Task: estimate the r2SCAN+rVV10 result for SrBaTeS [R3m, no. 160].
Answer: density of states effective mass for electrons 1.0 mₑ, electron effective density of states (Nc) at room temperature 2.6e+19 per cm³, E$_{CB2}$ − E$_{CB1}$ 2.53 eV, effective mass (holes) 0.80 mₑ, hole density-of-states effective mass 1.3 mₑ and effective density of states in the valence band at room temperature 3.9e+19 per cm³

Task: estimate the r²SCAN result for Ca2AuZn4Ga3 [P-4m2].
Answer: interband ε$_2$ at 0.5 eV 85, interband ε$_2$ at 0.75 eV 39, interband ε$_2$ at 1 eV 29, interband ε$_2$ at 1.25 eV 18, interband ε$_2$ at 1.5 eV 14 and interband ε$_2$ at 2 eV 15

Q: What does PBEsol give for hcp Ru (under uniaxial strain of +3% in the [0001] direction)?
A: The min. optical phonon freq. at Γ (imag. as negative) is 185.8 cm⁻¹.

Task: estimate the r²SCAN result for NiCaGe$_3$ [I4mm, no. 107].
Answer: ε$_1$ at 633 nm 6.0 and optical dielectric constant (imaginary part, 633 nm) 24

Q: What does r²SCAN give for Al$_2$Pt$_2$CoFeHf$_2$ [P-4m2, no. 115]?
A: The d$_{NN}$(Fe–Al) is 2.70 angstrom, the d$_{NN}$(Pt–Al) is 2.70 angstrom, the d$_{NN}$(Hf–Co) is 2.71 angstrom, the d$_{NN}$(Hf–Fe) is 2.71 angstrom and the d$_{NN}$(Hf–Pt) is 2.71 angstrom.

Q: What does r2SCAN + spin-orbit coupling give for electrons in SiO2 [Fd-3m]?
A: The highest power factor normalised by the relaxation time at room temperature is 3.3 ×10¹⁰ W/(m K² s), the highest power factor normalised by the relaxation time at 600 K is 9.1 ×10¹⁰ W/(m K² s) and the highest power factor normalised by the relaxation time at 900 K is 17 ×10¹⁰ W/(m K² s).

Task: estimate the r2SCAN with HSE06 band edges result for the Ta self-interstitial in Ta$_4$Na$_2$O$_{11}$ [R-3c, no. 167] (remark: further charges may be stable).
Answer: zero-phonon line for hole capture in charge state +3 3.65 eV, reorganization energy for hole capture by the q = +3 defect 0.88 eV, mean phonon energy ħω for hole capture at q = +3 68 meV, lower bound on the Huang–Rhys factor S for hole capture in charge state +3 12.9, classical hole capture barrier (q = +3) 2.19 eV and vertical emission energy for radiative hole capture by the +3 state 2.77 eV

Q: What does r2SCAN+U shifted to the HSE06 gap give for Co$_2$Ag$_5$F$_{12}$ [C2/m, no. 12]?
A: The computed offset of the absorption onset above the band gap is 0.04 eV, the E$_{onset}$ (direct absorption, α = 10/μm) is 1.64 eV, the absorption coefficient at 589 nm from direct transitions is 24 per μm and the photovoltaic efficiency limit of a 0.5 μm film from direct optical transitions is 28.6 %.

Task: estimate the r²SCAN result for Au$_2$Sr$_5$O$_8$ [I4/mmm, no. 139] (300 K).
Answer: intragrain lattice thermal conductivity along a for a grain size of 100 nm 3.2 W/(m·K), κ$_L$ along b in a single 100 nm grain 3.2 W/(m·K) and phonon thermal conductivity in the c direction inside one 100 nm grain 3.8 W/(m·K)

Task: estimate the r²SCAN result for PdTiBaAs$_2$ [I-4m2, no. 119].
Answer: computed bandgap 0.07 eV

Task: estimate the r²SCAN result for Au$_3$Ba$_6$N$_2$ [I4/mmm, no. 139].
Answer: partial DOS of Ba 5d states at E$_F$ per eV and Ba atom 0.56, partial DOS of Au 5d states at E$_F$ per eV and Au atom 0.023 and partial DOS of N 2p states at E$_F$ per eV and N atom 0.21

Task: estimate the r²SCAN result for Li$_5$SiP$_3$ [Cc, no. 9].
Answer: density of states effective mass for electrons 3.8 mₑ, electron effective density of states (Nc) at room temperature 1.9e+20 per cm³, E$_{CB2}$ − E$_{CB1}$ 0.36 eV, effective mass (holes) 1.7 mₑ, hole density-of-states effective mass 3.7 mₑ and effective density of states in the valence band at room temperature 1.8e+20 per cm³